Calculated properties

At the PET-OMat-S (machine-learned potential) level, monoclinic SnGe7 (space group Cm, No. 8) shows a volume of the unit cell of 408.1 Å³ and a number of formula units Z of 2.
At the r2SCAN+D3(BJ)-ATM level, tetragonal Y3RhZn2 (space group P4/mmm, No. 123) shows a volume of the unit cell of 128.6 Å³ and a number of atoms in the cell of 6.